First-principles data

| Compound | Space group | Functional | E_f [eV per atom] |
|---|---|---|---|
| orthorhombic Ba3Ag4Al4 | Cmcm | DFT-r2SCAN | -0.29 |
| orthorhombic Ta3Pd | Cmmm | DFT-r2SCAN | -0.16 |